First-principles data

Zn2ZrO4 (space group P4_322, no. 95)
functional: DFT-HSE06
E_f: -2.34 eV per atom

MgAg6Sb (space group P4/mmm, no. 123)
functional: DFT-r2SCAN
real part of the dielectric constant at a wavelength of 633 nm: -13
absorptive part ε2 of the complex permittivity for 633 nm light: 14

P-4m2 InGaAs2 (100) [zincblende (110)] covered by F-43m CdS (110)
functional: r2SCAN+rVV10
ideal work of separation (W_sep): 1.30 J/m2
closest atomic contact across the interface: 2.54 angstrom
interface dipole: 0.312 eV

Pt3Sn (space group P6_3/mmc, no. 194), keeping the Ni3Sn lattice
functional: DFT-HSE06
remark: doubtful
mean density of states in a window of roughly ±0.2 eV centred on EF: 0.227 states/eV per atom

CoZnAs (space group P4/nmm, no. 129)
functional: DFT-r2SCAN
remark: metallic, and in good metals electrons carry most of the heat
Pugh ratio (K/G): 1.86
speed of sound (longitudinal): 5.16 km/s
transverse speed of sound: 2.89 km/s
Debye-averaged speed of sound: 3.21 km/s
characteristic Debye temperature Θ: 396 K
minimal lattice thermal conductivity (k_min): 1.0 W/(m K)

ZrCoSi3 (space group Cmmm, no. 65), neutral Si vacancy defect (v_Si) (site 3 of 3), 50-atom cell, chemical potentials of the pure elements
functional: DFT-PBEsol
defect formation energy: 2.56 eV

Rb4Ag3NpBr12 (space group Im-3m, no. 229)
functional: r2SCAN+U
magnitude of ms(Np) with SOC: 2.86 μ_B

Ra4LaIr3O12 (space group C2/m, no. 12)
functional: DFT-r2SCAN
electron effective mass along a: 1.1 m_e
me*[010]: 4.2 m_e

IrCo5Ag2 (space group Amm2, no. 38)
functional: PBEsol+DMFT
max. long-lived d moment (PM state): 1.576 μ_B
largest unscreened (instantaneous) d-shell local moment: 1.848 μ_B

KAgBeF5 (space group C2/c)
functional: DFT-r2SCAN
E(VB) − E(VB−1) in the spin channel of the valence-band maximum: 0.12 eV

MnPd7 (space group Fm-3m)
functional: r2SCAN+SOC
spin magnetisation: 0.67 T

NbRhIrZn (space group I-4m2, no. 119), recoil-free γ-ray resonance absorption by iridium-193
functional: DFT-r2SCAN
Ir isomer shift relative to Ir metal: 0.64 mm/s

SrMg3Al2 (space group C2/m, no. 12)
functional: DFT-r2SCAN
elastic stiffness C46: -0.4 GPa

TiIr4Al3 (space group P4/mmm, no. 123)
functional: PET-OMat-S (machine-learned potential)
bulk modulus B: 225 GPa

Cr(110) on Si2N2O(010) (sinoite structure)
functional: r2SCAN+rVV10
equilibrium interfacial distance d0: 1.71 angstrom

Ba3Y2MoO9 (space group Immm, no. 71)
functional: DFT-r2SCAN
electric field gradient Vzz at Mo: 2.39 ×10²¹ V/m²
quadrupole asymmetry parameter for molybdenum: 0.66
magnitude of the Mo quadrupole coupling constant: 1.27 MHz
highest NQR transition frequency for Mo: 0.357 MHz

ThIr2O6 (space group P-31m)
functional: DFT-r2SCAN
remark: the magnetic order is undecided
net spin moment: 0.22 μB per atom

V3Mn4Al (space group Im-3m, no. 229)
functional: DFT-r2SCAN
volume: 13.5 Å^3/atom

Cs2(HTe)(SeH) (space group Pm, no. 6)
functional: r2SCAN+SOC
VB spin splitting: 0.00 meV
spin-orbit-induced spin splitting in the conduction band: 0.00 meV
spin-splitting parameter α of the conduction band: 0.15 eV Å

eta2-AlCu, biaxially strained by +2.25% in the (001) plane
functional: BLYP
remark: doubtful
ΔE vs. the undeformed cell: 8.634 meV/atom

LaNiRhSi2 (space group I-4m2, no. 119)
functional: r2SCAN+SOC
spin magnetisation: 0.13 T

lanthanum fluoride selenide (space group P6_3/mmc, no. 194), antisite Se on the F sublattice (Se_F), at the allowed chemical potentials that minimize its formation energy
functional: r2SCAN with HSE06 band edges
ΔHf (EF = E_VBM + Eg/2): 2.19 eV

Sr2ZrTaO6 (space group Fm-3m, no. 225), -1% axial strain in the [110] direction
functional: HSE12s
theoretical bandgap: 0.00 eV

R-3m BaSiF6 (11-20) on a R-3m RbErO2 (0001) substrate
functional: r2SCAN+rVV10 with HSE06 band edges
remark: 4f levels left out
valence-band edge of BaSiF6 above that of RbErO2: -8.33 eV
conduction-band edge of BaSiF6 above that of RbErO2: -3.10 eV